crystal & space group & system & functional & remark & result \\
\hline
Al5P2AsBi2 & C2 & - & optB86b-vdW & doubtful & CBM effective mass 0.31 m_e \\
orthorhombic Hg$_{2}$CdSe$_{2}$S & Cmc2$_{1}$ & - & r²SCAN+rVV10 & - & mean Bader atomic volume of mercury 26.6 Å^3; mean Bader atomic volume of cadmium 21.6 Å^3; mean Bader atomic volume of selenium 31.4 Å^3; mean Bader atomic volume of sulfur 28.2 Å^3 \\
orthorhombic Nb$_{2}$PdSn & Immm & - & r²SCAN & - & DOS at E$_{F}$ with SOC 0.72 per eV per atom \\
RaPtAsO6 & P312 & - & r²SCAN & - & theoretical band-gap energy 0.00 eV \\
rhombohedral Ta$_{5}$C$_{2}$Ge$_{2}$Sn & R3m & - & GGA-PBEsol & - & lowest zone-center optical phonon frequency (negative if imaginary) -47.89 cm⁻¹ \\
Zr6CSb & R-3 & - & GGA-PBEsol & - & lowest zone-center optical phonon frequency (negative if imaginary) 64.45 cm⁻¹; ρ$_{ph}$(300 K) in the ab plane 100.6 micro-ohm cm; phonon-limited electrical resistivity ρ$_{c}$ at 300 K 95.53 micro-ohm cm; λ$_{e}$-ph 0.475; electron MFP at 300 K 2.775 nm \\
Na2NiO2 & P-3m1 & - & PBEsol+DMFT & - & theoretical band-gap energy 0.00 eV \\
monoclinic LaTiTe$_{3}$ & C2/m & - & r²SCAN+rVV10 & - & E$_{form}$ -1.33 eV atom⁻¹ \\
HfSi on top of SiGe(001) & - & - & r²SCAN & - & interfacial energy 1.69 J/m2 \\
AgGaTeS & I212121 & - & r²SCAN+rVV10 & - & electron effective mass along c 0.14 m_e; electron effective mass along the a axis 0.14 m_e; effective electron mass in the b direction 0.16 m_e \\
trigonal BaNiTeO$_{6}$ & P312 & - & r²SCAN+U & - & vibrational Helmholtz free energy at 50 K 72 meV atom⁻¹; vibrational Helmholtz free energy at 100 K 70 meV atom⁻¹; vibrational Helmholtz free energy at 200 K 61 meV atom⁻¹; vibrational Helmholtz free energy at 298 K 45 meV atom⁻¹; vibrational Helmholtz free energy at 600 K -38 meV atom⁻¹; vibrational Helmholtz free energy at 1000 K -203 meV atom⁻¹ \\
monoclinic Cu$_{2}$Ga$_{2}$TeS$_{3}$ & C2 & $\mathrm{Mg_{Ga}}$ center & HSE & - & transition level ε(1-/0) measured from the VBM 0.05 eV; transition level ε(1-/0) measured down from the CBM 1.72 eV \\
AgGe2SiP4 & Fmm2 & - & r²SCAN & metallic, and in good metals electrons carry most of the heat & carrier thermal conductivity LσT at 300 K calculated with PBEsol 8.7 W m⁻¹ K⁻¹; ratio of bulk to shear moduli (K/G) 1.91; longitudinal acoustic velocity 5.54 km/s; v$_{t}$ 3.08 km/s; mean acoustic wave velocity 3.43 km/s; θ$_{D}$ 374 K; minimum lattice contribution to the thermal conductivity 0.87 W m⁻¹ K⁻¹ \\
HgAlSBr & P3m1 & on the lattice of HgAlSCl & HSE06+D3 & - & mean nearest-neighbour distance 2.591 Å; average distance from the Br site to its first coordination shell 2.223 Å \\
monoclinic ScNb$_{3}$Mn$_{8}$ & Cm & - & r²SCAN & - & Sc 3d PDOS per atom integrated over occupied states 1.9; occupied Sc 3d band center relative to the Fermi level -1.73 eV; Nb 4d PDOS per atom integrated over occupied states 4.4; occupied Nb 4d band center relative to the Fermi level -1.88 eV; Mn 3d PDOS per atom integrated over occupied states 5.7; occupied Mn 3d band center relative to the Fermi level -2.85 eV \\
cubic InAl$_{3}$Sb$_{4}$ & P-43m & $\mathrm{V_{Sb}}$ center & r²SCAN+rVV10 with HSE06 band edges & further charges may be stable & number of unpaired electrons (q = +1) 0.00; number of unpaired electrons (q = -1) 0.00; number of unpaired electrons (q = -2) 1; number of unpaired electrons (q = -3) 0.00 \\
Ti2MoRh & P4/mmm & - & r²SCAN & - & magnitude of the Mo quadrupole coupling constant 4.53 MHz; highest zero-field quadrupole resonance frequency of the Mo nuclei 1.36 MHz; electric field gradient V$_{zz}$ at Rh -6.48 ×10²¹ V/m²; rhodium electric field gradient (EFG) asymmetry parameter 0.00 \\
amorphous Sb$_{9}$Si$_{29}$Sn$_{8}$Te$_{54}$ & - & - & r²SCAN with HSE06's shift & a learned potential made the glass; this method failed a lab check: Tauc gap, between like materials & theoretical Tauc bandgap E$_{g}$ 0.920 eV \\
monoclinic RbCdFe$_{2}$Br$_{8}$ & C2/m & - & r²SCAN+U+rVV10 & - & Fe–Br nearest-neighbor distance 2.36 Å; Cd–Br nearest-neighbor distance 2.74 Å; Rb–Br nearest-neighbor distance 3.44 Å \\
monoclinic PbZr$_{3}$O$_{7}$ & P2$_{1}$/m & holes in the valence band & HSE06 + spin-orbit coupling & - & thermopower S with 1e+18 carriers/cm³ at 300 K 662 μV K⁻¹; thermopower S with 1e+19 carriers/cm³ at 300 K 464 μV K⁻¹; thermopower S with 1e+20 carriers/cm³ at 300 K 266 μV K⁻¹; thermopower S with 1e+21 carriers/cm³ at 300 K 79 μV K⁻¹ \\
orthorhombic Co$_{3}$Ge & Cmcm & NSP calculation & GGA-PBEsol & - & average volume per atom 10.8 Å³ per atom \\
orthorhombic CuInZrTeSe$_{2}$ & Cmcm & - & r²SCAN+rVV10 & - & reflection dip wavelength λ$_{dip}$ 400 nm; reflectivity at the dip 36 % \\
orthorhombic Sb$_{2}$S$_{3}$ & Pnma & - & derived from AMSET without the carriers' screening of phonons (r²SCAN's bands fitted to HSE06's, with spin-orbit coupling), and from the phonons' Boltzmann equation (r²SCAN+rVV10) & - & peak n-type ZT at 600 K with the lattice thermal conductivity scaled from 300 K 0.475 \\
Pt$_{2}$Si$_{2}$Tb & I4/mmm & - & r²SCAN & 4f levels left out & theoretical electronic band gap E$_{g}$ with SOC included 0.00 eV \\